Computed values

Compound; Space group; Functional; Result
CsBePSe4; I-4, no. 82; r²SCAN+rVV10; "cell volume V 398.7 Å³; number of atoms in the cell 14"
rock-salt EuSe; -; rev-vdW-DF2; "cell volume V 220.9 Å³; number of formula units Z 4"
InSeCl7; P1, no. 1; HSE06+D3; cell volume V (Z = 2) 550.0 Å³
SrZn5; P6/mmm, no. 191; GGA-PBEsol; "cell volume V 106.5 Å³; number of atoms in the cell 6"
TaAsP; P2/c, no. 13; GGA-PBEsol; "cell volume V 399.8 Å³; number of formula units Z 8; volume per atom 16.66 Å³"
orthorhombic BaF2; Pnma, no. 62; GGA-PBEsol; "cell volume V 209.5 Å³; number of formula units Z 4"
Sc2Rh4ZnAl; R-3m, no. 166; HSE; "cell volume V (hexagonal axes) 354.4 Å³; number of formula units Z 3; volume per atom 14.77 Å³"
Rb3SbSe4; I-43m, no. 217; r²SCAN+rVV10; cell volume V (16 atoms) 555.4 Å³
Ag; Fm-3m; RPBE; "cell volume V 74.56 Å³; number of atoms in the cell 4"
Y4OsCo6Sn6; Im-3m, no. 229; GGA-PBE; "cell volume V 632.1 Å³; number of atoms in the cell 34"
Rb2BaSn2Te4; C2/m, no. 12; HSE; "cell volume V (Z = 2) 736.6 Å³; volume per atom 40.92 Å³"
Y9Sn4Se10; Cmmm, no. 65; r²SCAN; "cell volume V (Z = 2) 1196 Å³; volume per atom 25.99 Å³"
PbSnPBi; R3m, no. 160; GGA-PBE; cell volume V (hexagonal axes, Z = 3) 416.6 Å³
K2S2O7; C2/c, no. 15; r²SCAN; "cell volume V 654.3 Å³; number of atoms in the cell 44"
Ni5GeSi; P4/mmm, no. 123; PET-OMat-S (machine-learned potential); "cell volume V 82.54 Å³; number of formula units Z 1; volume per atom 11.79 Å³"
HfAgIn; P6_3/mmc, no. 194; MACE-MPA-0 (machine-learned potential); "cell volume V (Z = 2) 122.4 Å³; volume per atom 20.40 Å³"